La4Sc3AlO12 in P-1 | r²SCAN | cell volume (20 atoms): 254.8 Å³
LiNpMo2O8 in C2 | r2SCAN+U | cell volume (24 atoms): 316.3 Å³ | volume per atom: 13.18 Å³
Al1 Fe1 Ge1 in P4/nmm | HSE | cell volume (Z = 2): 83.76 Å³ | volume per atom: 13.96 Å³
Pd2InTe in P-6m2 | HSE | cell volume (4 atoms): 82.08 Å³ | volume per atom: 20.52 Å³
AgCdInCl6 in P-31c | r2SCAN+rVV10 | cell volume: 438.8 Å³ | number of atoms in the cell: 18
Bi1 Sc1 Zr1 in P4/nmm | N12 | cell volume: 142.1 Å³ | number of atoms in the cell: 6 | volume per atom: 23.68 Å³
Ga4 Mn1 in Im-3m | LDA | cell volume: 163.2 Å³ | number of atoms in the cell: 10
ScIn3Si4O14 in R-3m | GGA-PBEsol | cell volume (hexagonal axes): 626.9 Å³ | number of formula units Z: 3
Mg2AgAlTe4 in I-42m | GGA-PBEsol | cell volume: 506.0 Å³ | number of atoms in the cell: 16
As4 Hf2 Pd4 Zr1 in I-42m | GGA-PBEsol | cell volume (22 atoms): 433.9 Å³ | volume per atom: 19.72 Å³
Ge1 P2 in Pbam | r2SCAN+rVV10 | cell volume: 510.0 Å³ | number of formula units Z: 8
Al1 Bi1 O6 Sr2 in Fm-3m | PET-MAD-S 1.6+D3(BJ) (machine-learned potential) | cell volume (40 atoms): 497.6 Å³
Cu2 F8 Na1 Tl1 in I422 | r²SCAN | cell volume: 290.2 Å³ | number of formula units Z: 2 | volume per atom: 12.09 Å³
La1 O4 Y1 in P2_1/m | r²SCAN | cell volume: 187.7 Å³ | number of atoms in the cell: 12
Al2 As3 Ga1 in Imm2 | GFN1-xTB (tight binding) | cell volume (12 atoms): 269.3 Å³
Br4 I2 Rb2 Ti1 in C2/m | CAM-B3LYP | cell volume (18 atoms): 690.6 Å³
In2 Se3 Sn1 in P2_1/m | rev-vdW-DF2 | cell volume: 319.3 Å³ | number of formula units Z: 2
La1 Ru3 Sn2 in P6/mmm | GGA-PBE | cell volume: 122.3 Å³ | number of atoms in the cell: 6 | volume per atom: 20.39 Å³
As1 Ba1 Co2 Sb1 in I4mm | HSE (remark: doubtful: the cells may be in different spin or electronic states, so their differences needn't come from the stated change) | cell volume (Z = 2): 207.2 Å³
RuPt in Pm-3m | HSE | cell volume (2 atoms): 29.04 Å³
Cr1 Se2 in P-3m1 | LDA | cell volume: 54.78 Å³ | number of formula units Z: 1
Ru1 S2 in P4_2/mnm | GGA-PBEsol | cell volume: 101.4 Å³ | number of atoms in the cell: 6
Ag2 Ge1 Mg1 Se3 Te1 in Cm | PET-OMat-S (machine-learned potential) | cell volume: 449.9 Å³ | number of formula units Z: 2
Sn3C4Si3 in Imm2 | r²SCAN | cell volume: 320.2 Å³ | number of formula units Z: 2 | volume per atom: 16.01 Å³
Mo1 S5 Te1 V2 in P3m1 | r2SCAN+rVV10 | cell volume: 170.1 Å³ | number of formula units Z: 1
Cr1 Nb2 Ta1 W4 in C2/m | GGA-PBEsol | cell volume (Z = 2): 252.4 Å³
Ga1 Mn1 Pd2 in Fm-3m | MACE-MPA-0 (machine-learned potential) | cell volume: 239.3 Å³ | number of atoms in the cell: 16 | volume per atom: 14.96 Å³
Ge1 Sc2 Te4 in I-4m2 | PET-OMAD-S (machine-learned potential) | cell volume: 391.7 Å³ | number of formula units Z: 2 | volume per atom: 27.98 Å³
Ti3Nb2Sb in P-3 | r²SCAN | cell volume (Z = 4): 431.8 Å³
C4H6Te4 in P2_1/c | HSE06+D3(BJ) | cell volume: 397.8 Å³ | number of formula units Z: 2
Ta2CdC in P-3m1 | GGA-PBEsol | cell volume (Z = 2): 121.5 Å³ | volume per atom: 15.19 Å³
Ru5 V4 Zn1 in P4/mmm | r²SCAN | cell volume (10 atoms): 133.8 Å³ | volume per atom: 13.38 Å³